Computed values

Calculations on YMgInS4 (Imma, no. 74) (at 600 K) with DFT-r2SCAN yield a frequency ω at which the normalized cumulative κL of 100 nm grains reaches 50% of 53 cm⁻¹ and a frequency ω at which the normalized cumulative κL of 100 nm grains reaches 90% of 143 cm⁻¹. With r²SCAN+rVV10, we obtain for Sr5As2OSe (Cmc2_1, no. 36) (at 300 K) a frequency ω at which the normalized cumulative κL of 100 nm grains reaches 50% of 51 cm⁻¹ and a frequency ω at which the normalized cumulative κL of 100 nm grains reaches 90% of 169 cm⁻¹.